Computed values

amorphous MgSiOxNy (Mg:Si = 50:50, O:N = 60:40) was studied in r2SCAN+rVV10 (remark: a learned potential made the glass), where its specific heat capacity in the harmonic approximation at 100 K equals 0.246 J g⁻¹ K⁻¹, its specific heat capacity in the harmonic approximation at 150 K equals 0.423 J g⁻¹ K⁻¹, its specific heat capacity in the harmonic approximation at 200 K equals 0.573 J g⁻¹ K⁻¹, its specific heat capacity in the harmonic approximation at 250 K equals 0.695 J g⁻¹ K⁻¹, its specific heat capacity in the harmonic approximation at 300 K equals 0.793 J g⁻¹ K⁻¹ and its specific heat capacity in the harmonic approximation at 400 K equals 0.932 J g⁻¹ K⁻¹.
Co₃Ge (space group P6₃/mmc, hexagonal) (double counting: fixed, bands: pbesol, kelvin: 600) was studied in PBEsol+DMFT at 600 K with a fixed double counting, where its percentage of magnetic-ion-derived states at the poorer edge of the DMFT gap E_g, reported as 0 if E_g is zero or set by a wide band equals 0.00 %.
Hole transport in RuPSe (space group P2₁/c, monoclinic) was studied in r2SCAN with spin–orbit coupling (remark: The undoped crystal's own electrons and holes change the coefficient by 10 μV/K or more up to 10¹⁹ per cm³ at 600 K and up to 10²⁰ at 900 K, and the second set's often at heavier doping and lower temperature too. Those values hang on the gap, and on giving electrons and holes the same relaxation time. r2SCAN usually makes a gap too narrow. HSE06 gives these bands a gap of 0.81 eV), where its thermopower S with 1e+18 carriers/cm³ at 300 K equals 469 μV K⁻¹, its thermopower S with 1e+19 carriers/cm³ at 300 K equals 277 μV K⁻¹, its thermopower S with 1e+20 carriers/cm³ at 300 K equals 111 μV K⁻¹ and its thermopower S with 1e+21 carriers/cm³ at 300 K equals 37 μV K⁻¹.
ErMn₂Si₂ (space group I4/mmm, tetragonal) was studied in r2SCAN meta-GGA, where its volume equals 16 A^3/atom.
Within HSE06 with spin–orbit coupling, electron carriers in CaMg₂SbAs (space group P3m1, trigonal) is found to have a thermopower S with 1e+18 carriers/cm³ at 900 K of -674 μV K⁻¹, a thermopower S with 1e+19 carriers/cm³ at 900 K of -476 μV K⁻¹, a thermopower S with 1e+20 carriers/cm³ at 900 K of -280 μV K⁻¹ and a thermopower S with 1e+21 carriers/cm³ at 900 K of -104 μV K⁻¹.
Zr₆GaSb₂ (space group P6̄2m, hexagonal) was studied in r2SCAN meta-GGA, where its volume-normalized absorption cross section of a small nanosphere in water (400–700 nm) equals 15 μm²/μm³ and its volume-normalized absorption cross section of a small nanosphere in water (700–1350 nm) equals 3.9 μm²/μm³.
BaCuSb (space group P6₃/mmc, hexagonal) was studied in r2SCAN meta-GGA, where its stiffness matrix element C44 equals 30.57 GPa, its Hill-averaged Poisson ratio equals 0.233, its longitudinal sound speed in the polycrystalline material equals 3.864 km/s, its transverse sound velocity v_t of the polycrystalline aggregate equals 2.280 km/s and its Debye characteristic temperature from elastic data equals 244.1 K.
Within r2SCAN meta-GGA, S substituting for O in La3BiO (space group R-3m) (1 in 9) is found to have a unit-cell parameter a of 7.227 Å, a lattice constant c of 8.869 Å, a ⟨d_NN⟩ (dopant site, 6-fold coordination) of 2.728 Å and a relative change in volume per atom of 2.503 %.